According to PET-OMat-S (machine-learned potential), hexagonal Ti2SeS (P-6m2, hexagonal) has a unit-cell volume of 64.03 Å³ and a number of formula units Z of 1. At the rVV10 level, triclinic Sn3STe3Se2 (P1, triclinic) shows a unit-cell volume (9 atoms) of 261.6 Å³ and a volume per atom of 29.07 Å³. At the DFT-r2SCAN level, orthorhombic SrPb4Se4S (Immm, orthorhombic) shows a unit-cell volume of 584.5 Å³, a number of formula units Z of 2 and a volume per atom of 29.23 Å³. At the DFT-r2SCAN level, trigonal HfV3Ga2N2 (P3m1, trigonal) shows a unit-cell volume of 101.2 Å³ and a number of atoms in the cell of 8.